MACE-MPA-0 (machine-learned potential) gives Lu₂Si₂Se₇ (space group C2/m, monoclinic) a unit-cell volume of 626.3 Å³ and a number of formula units Z of 2. DFT-r2SCAN predicts that HfTaN3 (space group Cmcm) has a unit-cell volume (20 atoms) of 220.4 Å³. DFT-r2SCAN gives MnAuGa (space group P63/mmc) a unit-cell volume of 97.80 Å³ and a number of formula units Z of 2. DFT-r2SCAN predicts that Ti₂Mo₃CoAl₂ (space group C2/m, monoclinic) has a unit-cell volume of 239.2 Å³ and a number of atoms in the cell of 16. r2SCAN+rVV10 predicts that KZn4P3 (space group P4/mmm) has a unit-cell volume (8 atoms) of 157.0 Å³. DFT-PBE gives PbHgSeTe (space group Pmm2, orthorhombic) a unit-cell volume of 156.1 Å³ and a number of atoms in the cell of 4. r2SCAN+rVV10 gives Ni2HfZrS6 (space group P-3m1) a unit-cell volume of 1510 Å³ and a number of formula units Z of 8. vdW-DF predicts that CsCl-type cesium iodide (space group Pm3̄m, cubic) has a unit-cell volume (Z = 1) of 99.54 Å³. DFT-PBEsol gives Ba₃ZrSnPbO₉ (space group P3m1, trigonal) a unit-cell volume of 220.6 Å³ and a number of formula units Z of 1. revPBE+D3 gives kamiokite (Fe₂Mo₃O₈) (remark: D3 may have made this false) a unit-cell volume of 287.6 Å³ and a number of formula units Z of 2. DFT-r2SCAN predicts that Ni2AgIr4 (space group Imm2) has a unit-cell volume (Z = 2) of 192.6 Å³. r2SCAN+rVV10 gives CdI2-type magnesium iodide (space group P3̄m1, trigonal) a unit-cell volume of 103.1 Å³ and a number of atoms in the cell of 3. PET-MAD-S 1.6+D3(BJ) (machine-learned potential) gives Ba₂SrCaSe₄ (space group P2/m, monoclinic) a unit-cell volume of 254.1 Å³ and a number of formula units Z of 1. DFT-r2SCAN predicts that Sc₄RhPdGa₂ (space group R3̄m, rhombohedral) has a unit-cell volume (hexagonal axes, 24 atoms) of 432.7 Å³. DFT-PBEsol predicts that Lu₂RhCoC₂ (space group Pmmm, orthorhombic) has a unit-cell volume of 86.28 Å³ and a number of formula units Z of 1. DFT-r2SCAN predicts that Rh₄Sn₇Pb (space group P4̄3m, cubic) has a unit-cell volume of 260.0 Å³ and a number of formula units Z of 1. r2SCAN+D3(BJ) predicts that InGeBiS (space group P3m1, trigonal) has a unit-cell volume (4 atoms) of 115.6 Å³ and a volume per atom of 28.90 Å³. DFT-r2SCAN predicts that Li₂BeTiS₄ (space group I4̄, tetragonal) has a unit-cell volume of 306.9 Å³, a number of atoms in the cell of 16 and a volume per atom of 19.18 Å³. DFT-r2SCAN gives niobium tin carbide MAX phase a unit-cell volume of 127.4 Å³ and a number of formula units Z of 2. DFT (LDA) gives SrCu2In2 (space group I4/mmm) a unit-cell volume (Z = 2) of 206.8 Å³ and a volume per atom of 20.68 Å³. DFT-PBEsol gives LaNiGa₃ (space group I4mm, tetragonal) a unit-cell volume of 184.2 Å³ and a number of atoms in the cell of 10. MACE-MPA-0 (machine-learned potential) predicts that corundum-type indium(III) sulfide has a unit-cell volume (hexagonal axes) of 678.9 Å³ and a number of atoms in the cell of 30. r2SCAN+U gives Ba2Cr7O14 (space group R-3m) a unit-cell volume (hexagonal axes) of 798.3 Å³ and a number of formula units Z of 3. DFT-r2SCAN gives yttrium(III) sulfide (space group R3̄, rhombohedral) a unit-cell volume (hexagonal axes) of 795.0 Å³ and a number of atoms in the cell of 30. DFT-r2SCAN gives GdZnAl (space group P63/mmc) a unit-cell volume of 126.1 Å³ and a number of formula units Z of 2. DFT-PBEsol gives ZrNi4Sn (space group F-43m) a unit-cell volume (24 atoms) of 319.4 Å³. WC predicts that Hg₂Zn₃S₂Se₃ (space group Imm2, orthorhombic) has a unit-cell volume of 477.7 Å³ and a number of atoms in the cell of 20. DFT-r2SCAN predicts that VGeSi (space group P4/nmm, tetragonal) has a unit-cell volume (Z = 2) of 87.06 Å³. DFT-r2SCAN predicts that Y₂Rh₃Pt₃B₄ (space group P6/mmm, hexagonal) has a unit-cell volume of 163.2 Å³, a number of atoms in the cell of 12 and a volume per atom of 13.60 Å³. DFT-PBEsol predicts that Cs₂CuAlCl₆ (space group P3̄m1, trigonal) has a unit-cell volume of 261.2 Å³ and a number of atoms in the cell of 10. DFT-r2SCAN gives AlB2-type LuB2 (space group P6/mmm) a unit-cell volume (3 atoms) of 33.33 Å³ and a volume per atom of 11.11 Å³. DFT-PBE gives CrAl₅ (space group P6₃22, hexagonal) a unit-cell volume (Z = 2) of 176.9 Å³.